First-principles data

Crystal, Symmetry, Theory, Result
trigonal K6 O2 S1, P3̄1m, PET-OMat-S (machine-learned potential), unit cell volume 285.7 Å³; number of atoms in the cell 9; volume per atom 31.74 Å³
tetragonal mercury silver aluminum telluride (Hg₂AgAlTe₄), I4̄2m, LDA, unit cell volume (16 atoms) 499.8 Å³; volume per atom 31.24 Å³
monoclinic As1 F8 Rb2, C2/m, r2SCAN, unit cell volume (22 atoms) 423.3 Å³; volume per atom 19.24 Å³
β-CsCoO₂, -, r2SCAN+U, unit cell volume 618.6 Å³; number of formula units Z 8; volume per atom 19.33 Å³
orthorhombic TaNbMo₈ intermetallic, Cmmm, r2SCAN+SOC, unit cell volume 321.6 Å³; number of formula units Z 2
NiAuSn, Pnma, r2SCAN, unit cell volume 211.0 Å³; number of atoms in the cell 12
TaNb2Mo3, Amm2, PET-MAD-S 1.6 (machine-learned potential), unit cell volume (Z = 2) 202.1 Å³; volume per atom 16.84 Å³
monoclinic K₃Lu(PO₄)₂ (potassium lutetium double phosphate), P2₁/m, r2SCAN, unit cell volume 381.9 Å³; number of atoms in the cell 28
tetragonal Ag1 Cd1 Na1 Si1 Te4, I4̄, HISS, unit cell volume (16 atoms) 528.7 Å³
monoclinic aluminum indium gallium nitride (Al₄InGa₃N₈), Cm, r2SCAN, unit cell volume 364.6 Å³; number of atoms in the cell 32; volume per atom 11.39 Å³
monoclinic zinc beryllium sulfide (ZnBeS₂), Cm, r2SCAN, unit cell volume (16 atoms) 269.6 Å³
scheelite-type SrZnF₄, -, r2SCAN+rVV10, unit cell volume (Z = 4) 339.1 Å³
SrRhNiSb2, P4/nmm, PBEsol, unit cell volume 206.5 Å³; number of atoms in the cell 10
rhombohedral vanadium molybdenum carbide (VMoC₂), R3̄m, PBEsol, "unit cell volume (hexagonal axes, 12 atoms) 113.6 Å³"
orthorhombic iridium nickel silicide (IrNiSi₂), Pmc2₁, PBE, unit cell volume 107.2 Å³; number of atoms in the cell 8
orthorhombic MoCr₅ intermetallic, Cmmm, SevenNet-l3i5 (machine-learned potential), unit cell volume 147.3 Å³; number of atoms in the cell 12